crystal  space group  method  remark  result
LiYTe2  P4/mmm  DFT (r2SCAN)  -  cell volume 115.0 Å³; number of formula units Z 1
Zn4SiN4  Pnma  DFT (r2SCAN)  -  conventional cell volume 477.4 Å³; number of formula units Z 4; volume per atom 13.26 Å³
RhO2 (rhodium oxide)  Fm-3m  DFT (LDA)  -  unit cell volume (12 atoms) 111.7 Å³
BiGeMo  Pm  r2SCAN+rVV10  -  unit cell volume 1684 Å³; number of formula units Z 25; volume per atom 22.45 Å³
Sn3SiC4  P-6m2  r2SCAN+rVV10  -  unit cell volume (8 atoms) 125.4 Å³; volume per atom 15.68 Å³
orthorhombic CaFeO3  -  DFT (r2SCAN)  -  unit cell volume 210.6 Å³; number of atoms in the cell 20; volume per atom 10.53 Å³
BaSrTi2O6 (barium strontium titanium oxide)  I4mm  DFT (r2SCAN)  -  cell volume V 249.2 Å³; number of atoms in the cell 20
CMgN2  C2/m  r2SCAN+rVV10  -  unit cell volume 1374 Å³; number of atoms in the cell 120
La2Ni5Cu5  Pmmm  DFT (r2SCAN)  -  volume of the unit cell 175.2 Å³; number of atoms in the cell 12
P2SiTe3Y6  C2/m  r2SCAN+rVV10  -  volume of the unit cell 627.8 Å³; number of formula units Z 2
Co-Ir-Ga compound Co2IrGa3  P4/mmm  DFT (r2SCAN)  -  volume of the unit cell 74.46 Å³; number of atoms in the cell 6
Pb2YInTe5 (lead yttrium indium telluride)  P2_1  DFT-PBE  -  unit cell volume 651.2 Å³; number of formula units Z 2
MgPb2Sn2Te5 (magnesium lead tin telluride)  R3m  vdW-DF-C09  -  unit cell volume (hexagonal axes, Z = 3) 955.3 Å³; volume per atom 31.84 Å³
Li2UO4 (lithium uranium oxide)  Cmmm  MACE-MPA-0 (machine-learned potential)  doubtful: it relaxed to a cell whose proportions differ from the given one's by over 8%  unit cell volume 187.6 Å³; number of atoms in the cell 14; volume per atom 13.40 Å³
SnHgSe2  Pmmn  optPBE-vdW  -  volume of the conventional unit cell 237.3 Å³; number of atoms in the cell 8
Hf-Zr-Mn compound Hf4ZrMn5  P4/mmm  PET-OMat-S (machine-learned potential)  -  unit cell volume 160.1 Å³; number of formula units Z 1
C3Ge5  P-43m  DFT (LDA)  -  unit-cell volume 114.1 Å³; number of atoms in the cell 8
Cs-Au compound CsAu3  P6/mmm  DFT-PBE  -  unit-cell volume 138.1 Å³; number of atoms in the cell 4; volume per atom 34.53 Å³
AgBSe2  P-1  PET-MAD-S 1.6+D3(BJ) (machine-learned potential)  -  volume of the conventional unit cell (Z = 2) 192.9 Å³; volume per atom 24.11 Å³
Ti-Ni-Au compound TiNi2Au  P4/mmm  DFT (r2SCAN)  -  cell volume V 53.24 Å³; number of formula units Z 1
Ag2AuAsSe4  I-4  DFT-PBEsol  -  conventional cell volume 403.0 Å³; number of formula units Z 2; volume per atom 25.18 Å³
Al3As2B3N4  Amm2  PBE+D3(BJ)  -  cell volume V 336.5 Å³; number of atoms in the cell 24
NiP4Si3  I-42m  DFT-PBEsol  -  unit cell volume 276.0 Å³; number of atoms in the cell 16
Y6NiI10 (yttrium nickel iodide)  P-1  r2SCAN+rVV10  -  cell volume V 615.4 Å³; number of atoms in the cell 17; volume per atom 36.20 Å³
Ti  Im-3m  DFT-PBEsol  -  conventional cell volume 32.88 Å³; number of atoms in the cell 2; volume per atom 16.44 Å³
CaSe6Te2Zr4  C2/m  DFT (r2SCAN)  -  unit-cell volume 733.5 Å³; number of atoms in the cell 26
Sn3HgPb2S6 (tin mercury lead sulfide)  P-31m  PET-MAD-S 1.6 (machine-learned potential)  -  cell volume (12 atoms) 300.2 Å³; volume per atom 25.02 Å³
Pb3(PO4)2  C2/m  r2SCAN+rVV10  -  unit cell volume (Z = 2) 386.4 Å³
La-Ru-Sn compound LaRuSn3  I4mm  r2SCAN+SOC  -  unit cell volume 251.5 Å³; number of atoms in the cell 10
A15 AuZr3  -  PET-OMat-S (machine-learned potential)  -  conventional cell volume (8 atoms) 169.3 Å³
Mn2FeAl  P4/mmm  SevenNet-0 (machine-learned potential)  -  conventional cell volume (Z = 1) 49.73 Å³
α-BMo  -  r2SCAN+SOC  -  conventional cell volume (Z = 8) 164.7 Å³